DFT results

* ErMoO4Br [P-1]: r2SCAN meta-GGA (remark: 4f moments left out) magnetic moment 0.00 μB per formula unit
* monoclinic Co3Cu3Sn2 [#6]: GGA-PBEsol (remark: another spin order may be lower) magnetic moment 0.58 μB per formula unit
* monoclinic Ir3O5 [#15]: r2SCAN meta-GGA (remark: the magnetic order is undecided) magnetic moment 0.50 μB per formula unit
* PbMg2O4 [Pmma]: r2SCAN meta-GGA magnetic moment 0.00 μB per formula unit
* orthorhombic CaZn10Al2 [#69]: r2SCAN meta-GGA magnetic moment 0.00 μB per formula unit
* tetragonal BaBiCuS3 [#129]: r2SCAN meta-GGA magnetic moment 0.00 μB per formula unit
* trigonal NaLiPbPt2Ir4B7N7Te12 [#143]: r2SCAN+rVV10 magnetic moment 0.00 μB per formula unit
* hexagonal Ta3Mo3BP2 [#189]: r2SCAN meta-GGA magnetic moment 0.00 μB per formula unit
* orthorhombic YFe2SiC [#63]: r2SCAN meta-GGA magnetic moment 0.00 μB per formula unit
* monoclinic SiVN2F2 [#6]: r2SCAN meta-GGA (remark: another spin order may be lower) magnetic moment 1.00 μB per formula unit
* orthorhombic Rb2MoSe4 [#62]: r2SCAN+rVV10 magnetic moment 0.00 μB per formula unit
* trigonal Fe2Co7Ni [#156]: GGA-PBE (remark: another spin order may be lower) magnetic moment 16.77 μB per formula unit